Compound, Space group, Theory, Result
CoAgCu2Al6, "P3m1, trigonal", PBEsol, volume of the unit cell (10 atoms) 147.9 Å³; volume per atom 14.79 Å³
cristobalite-type boron phosphate, -, LDA, volume of the unit cell (12 atoms) 121.7 Å³; volume per atom 10.14 Å³